First-principles data

Q: What does r2SCAN+rVV10 give for Al6C3N2 in R-3m?
A: The unit cell volume (hexagonal axes) is 367.6 Å³, the number of atoms in the cell is 33 and the volume per atom is 11.14 Å³.

Task: estimate the HSE06 result for CuHg2AlTe4 in I-42m, no. 121.
Answer: unit cell volume 500.5 Å³ and number of atoms in the cell 16

Task: estimate the r2SCAN result for YCuIn5 in P4/mmm, no. 123.
Answer: unit cell volume (7 atoms) 161.8 Å³ and volume per atom 23.12 Å³

Q: What does r2SCAN+SOC give for HfNb2TaC4 in P2/m, no. 10?
A: The unit cell volume is 91.77 Å³, the number of atoms in the cell is 8 and the volume per atom is 11.47 Å³.

Q: What does r2SCAN+rVV10 give for Tl2NpI2Br4 in C2/m?
A: The unit cell volume is 658.8 Å³, the number of formula units Z is 2 and the volume per atom is 36.60 Å³.

Q: What does r2SCAN give for CoNiAlSi in P2_1, no. 4?
A: The unit cell volume (8 atoms) is 89.68 Å³.

Task: estimate the r2SCAN result for Fe2Pt in I41/amd.
Answer: unit cell volume 321.1 Å³ and number of formula units Z 8

Q: What does LDA give for PbBi2Te4 in I-4m2, no. 119?
A: The unit cell volume is 482.3 Å³ and the number of formula units Z is 2.

Q: What does SevenNet-l3i5 (machine-learned potential) give for MgCdTe2 in P-4m2, no. 115?
A: The unit cell volume is 141.6 Å³ and the number of formula units Z is 1.

Q: What does r2SCAN give for HNiOCl in R3m?
A: The unit cell volume (hexagonal axes, 12 atoms) is 157.5 Å³.

Task: estimate the SCAN result for Ca2AlGaN2 in P4mm, no. 99.
Answer: unit cell volume (6 atoms) 95.28 Å³

Q: What does r2SCAN give for NaRhTe2 in R3m, no. 160?
A: The unit cell volume (hexagonal axes, Z = 3) is 307.9 Å³.

Q: What does PBE give for Ga2AlN3 in R3, no. 146?
A: The unit cell volume (hexagonal axes, Z = 6) is 409.8 Å³.

Task: estimate the LDA result for RbLiMgS2 in I-4m2.
Answer: unit cell volume 216.1 Å³, number of atoms in the cell 10 and volume per atom 21.61 Å³

Q: What does HSE06 give for Hf4ZnInN2 in P-6m2, no. 187?
A: The unit cell volume (8 atoms) is 129.8 Å³.

Task: estimate the r2SCAN result for Ti in Im-3m.
Answer: unit cell volume 34.44 Å³, number of atoms in the cell 2 and volume per atom 17.22 Å³